DFT results

Formula & Symmetry & Case & Theory & Remark & Result \\
\hline
LiSr2Nb5O10 & #36 & - & r2SCAN & - & ΔEf -2.77 eV per atom \\
Sr2Pt2Cd & #71 & - & r2SCAN & - & elastic constant C44 23.0 GPa; elastic constant C55 28.4 GPa; elastic constant C66 36.0 GPa \\
Ti6AuAl5 & #10 & - & r2SCAN & - & N(EF) 0.55 per eV per atom \\
Ni4Zn3Al & #139 & under 2.5 GPa & HSE03 & - & volume 11.6 Å3/atom \\
Ga2HfF6 & #136 & - & r²SCAN+rVV10 & - & energy above hull (E_hull) 227 meV/atom; E_coh 4.94 eV per atom; D_calc 4.38 g/cc; formation energy with SOC -2.931 eV per atom \\
TlPb2Ta3O10 & #123 & - & HSE06 & - & theoretical bandgap 3.08 eV \\
Sb2S3 & #12 & magnesium atom occupying an antimony lattice site, site multiplicity 4, Wyckoff letter i, coordinates 0.25, 0, 0.68 & DD-RSH-CAM & further charges may be stable & (+/−) charge transition level above the VBM 0.21 eV; (+/−) charge transition level below the CBM 1.63 eV \\
Al2Se3 & #9 & nitrogen atom occupying a selenium lattice site, at (0.16, 0.08, 0.38), Wyckoff 4a & r²SCAN+rVV10 with HSE06 band edges & further charges may be stable & (0/−) charge transition level above the VBM 0.63 eV; (0/−) charge transition level below the CBM 2.34 eV \\